First-principles data

When CsPrS2 (R-3m) (at 1 GPa) is calculated with PBEsol+U (remark: doubtful: the cell isn't fully relaxed), the DOS within ~0.2 eV of E$_F$ is 1.562 states/eV per atom, the mean Fermi velocity ⟨v$_F$⟩ is 0.652 10⁵ m/s, the electron spin polarization in an energy window around E$_F$ is 100 % and the largest local spin magnetic moment μ$_{spin}$ is 2.026 μB.
When Ga$_2$Ti$_7$O$_6$ (C2/m) is calculated with r²SCAN, the shear modulus G is 103 GPa, the Young's modulus (Y) is 259 GPa, the Poisson's ratio ν is 0.26, the ρ$_{calc}$ is 5.34 g/cm3, the incompressibility K is 179 GPa and the universal elastic anisotropy index is 0.22.
We ran r²SCAN on CaCd$_3$(CO$_3$)$_4$ (R32) and found that its effective hole mass parallel to the ab plane is 2.4 m₀ and its c-axis hole mass m$_h$,c is 5.3 m₀.
When Ti$_5$Co$_2$ (C2/c) (+1% axial strain in the [010] direction) is calculated with HSE12s, the theoretical E$_g$ is 0.00 eV.
We ran HSE06 on TlCrF$_4$ (C2/c) and found that its theoretical smallest direct gap is 4.55 eV and its theoretical energy gap including spin-orbit interaction is 4.49 eV.
We ran r2SCAN with HSE06 band edges on a N-for-O substitution (N$_\text{O}$) in high-pressure clinoenstatite (MgSiO$_3$) (C2/c) (Wyckoff position 8f (0.15, 0.44, 0.58)) (remark: further charges may be stable) and found that its ZPL position for electron capture by a center of charge 0 is 4.07 eV, its Franck-Condon shift d$_{FC}$ for capture of an electron by a center of charge 0 is 1.38 eV, its ⟨ħω⟩ (e⁻ capture, initial q = 0) is 89 meV, its lower limit of the Huang-Rhys parameter for electron capture at q = 0 is 15.6, its classical barrier height E$_b$ for radiationless electron capture at defect charge 0 is 1.31 eV and its peak photon energy emitted if electron capture by the 0 charge state is radiative is 2.69 eV.
When CaRh2Ge (P63/mmc) is calculated with r²SCAN, the (ρλ)_max (worst transport axis) is 31.8 ×10⁻¹⁶ Ω m².
When Lu4Zr3O12 (P1) (at 300 K) is calculated with r²SCAN, the third-order anharmonic force in classically sampled thermal configurations as a percent of the harmonic force is 14, the Γ$_{4ph}$ as a percentage of Γ$_{total}$ for heat-carrying phonons is 11 and the coherences' conductivity κ$_C$ as a percentage of total lattice thermal conductivity is 17.
We ran r²SCAN on HfTi$_2$Rh (P4/mmm) and found that its lightness (L*) is 80, its CIE 1976 a* coordinate is 0.00, its CIELAB yellow-blue coordinate b* is 8 and its chroma (C*$_{ab}$) is 8.
When orthorhombic Cu$_3$Sn(021)/hexagonal molybdenum diselenide (0001) is calculated with r2SCAN+rVV10, the minimum atom–atom distance between film and substrate is 2.54 Å and the interfacial dipole energy is 0.05 eV.
When FeZn$_2$(001) (Cmcm) (8.4 Å thick) is calculated with HISS, the WF is 4.55 eV.
We ran r2SCAN with HSE06 band edges on interstitial H in Al5C3N (P63/mmc) (in the growth that favours it most) and found that its midgap formation energy is 1.09 eV.
We ran GGA-PBEsol on HfTaPt$_{10}$ (C2/m) and found that its lowest ω$_{opt}$(Γ) (< 0 if imaginary) is 73.92 cm⁻¹.
When AgBiO$_2$ (P2$_1$/m) is calculated with r2SCAN+rVV10, the electron effective mass parallel to the layers is 0.55 m₀, the m*$_{DOS}$ (electrons) is 0.87 m₀, the conduction-band effective DOS at room temperature is 2e+19 cm⁻³, the spacing of the two lowest CBs is 0.62 eV, the effective hole mass is 3.5 m₀ and the in-plane m$_h$* is 3.3 m₀.
When tetragonal strontium hydride chloride (001)/tetragonal tin monoxide (001) is calculated with r2SCAN+rVV10, the work of separation is 0.18 J/m², the minimum atom–atom distance between film and substrate is 3.58 Å and the interfacial dipole energy is 0.12 eV.
We ran HSE06 on CaBeAsF (P4/nmm) and found that its theoretical smallest direct gap is 1.81 eV, its theoretical energy gap including spin-orbit interaction is 1.71 eV and its theoretical minimum direct band gap with spin-orbit coupling is 1.71 eV.